Simulation summary

According to r²SCAN, CaY4Ge3 (P-31m) has a formation energy of -0.89 eV per atom.